Calculated properties

| Compound | Symmetry | System | Theory | Result |
|---|---|---|---|---|
| MgCdO<sub>2</sub> | R-3m | H interstitial (H<sub>i</sub>), in the growth that favours it most | r2SCAN with HSE06 band edges | midgap formation energy 0.63 eV |
| Im-3m V(110) on Pbcn V2C(110) | - | - | r2SCAN+rVV10 | interfacial work of separation 4.99 J m-2; shortest distance across the interface 2.06 Å; contact potential 1.81 eV |
| SrScPd | P4/nmm | - | DFT (r2SCAN) | nearest-neighbour Sc–Pd distance 2.74 Å; nearest-neighbour Sr–Pd distance 3.48 Å |
| BaSrCu<sub>2</sub>S<sub>2</sub>F<sub>2</sub> | P4mm | - | DFT (r2SCAN) | peak electromechanical coupling k² of the shear thickness mode 0.5 %; highest transverse thin-film piezoelectric coefficient e<sub>31</sub>,f 0.18 C/m2; max. energy harvesting FoM 0.32 GPa |
| KNaGa<sub>2</sub>Cl<sub>8</sub> | R-3 | - | r2SCAN+rVV10 | size of the Na NMR quadrupolar coupling C<sub>Q</sub> 0.213 MHz; Na NQR frequency ν<sub>NQR</sub> (highest line) 0.107 MHz; electric field gradient (EFG) V<sub>zz</sub> at gallium nuclei -0.28 ×10²¹ V/m²; asymmetry parameter of the electric field gradient at Ga 0.00; size of the Ga NMR quadrupolar coupling C<sub>Q</sub> 1.14 MHz; Ga NQR frequency ν<sub>NQR</sub> (highest line) 0.569 MHz |
| MgPd3 | I4/mmm | - | DFT (r2SCAN) | shear modulus 46.8 GPa; Young modulus 126 GPa; ν 0.35; density 9.36 g/cm^3; bulk modulus −V(∂P/∂V) 143 GPa; A<sub>U</sub> 1.6 |
| K<sub>2</sub>VBr<sub>4</sub> | Cmmm | - | r2SCAN+U+rVV10 | V/N 35.7 A^3/atom |
| PbSn(AsO<sub>4</sub>)<sub>2</sub> | C2/m | - | DFT (r2SCAN) | electric field gradient (EFG) V<sub>zz</sub> at lead nuclei -19.0 ×10²¹ V/m²; asymmetry parameter of the electric field gradient at Pb 0.48; electric field gradient (EFG) V<sub>zz</sub> at tin nuclei -6.13 ×10²¹ V/m²; asymmetry parameter of the electric field gradient at Sn 0.09; electric field gradient (EFG) V<sub>zz</sub> at arsenic nuclei -7.88 ×10²¹ V/m²; asymmetry parameter of the electric field gradient at As 0.07 |
| Ca<sub>2</sub>FePdO<sub>6</sub> | C2/m | - | r2SCAN+U | electron occupation of the 3d subshell per iron atom 5.6; normalized first moment of the occupied Fe 3d projected density of states about E<sub>F</sub> -5.64 eV; electron occupation of the 4d subshell per palladium atom 7.8; normalized first moment of the occupied Pd 4d projected density of states about E<sub>F</sub> -3.86 eV; electron occupation of the 2p subshell per oxygen atom 5.1; normalized first moment of the occupied O 2p projected density of states about E<sub>F</sub> -2.49 eV |
| Y<sub>2</sub>PtAl<sub>3</sub> | R-3m | - | DFT (r2SCAN) | mean Y Bader volume 16.1 Å^3; mean Pt Bader volume 32.2 Å^3; mean Al Bader volume 17.1 Å^3 |
| Zr3SiO8 | I-42m | Ni on Zr's site, site 4d at 0 0.5 0.25, in the growth that favours it most | r2SCAN with HSE06 band edges | formation energy at the VBM for charge state -1 4.11 eV; formation energy at the VBM for charge state -2 6.17 eV; formation energy at the VBM for charge state -3 11.54 eV |
| VCl<sub>4</sub> (vanadium tetrachloride) | P-1 | - | r2SCAN+U+rVV10 | C<sub>24</sub> -0.6 GPa; C<sub>25</sub> -0.2 GPa; C<sub>26</sub> 0.8 GPa; C<sub>34</sub> -0.3 GPa; C<sub>35</sub> 0.9 GPa; C<sub>36</sub> -0.1 GPa |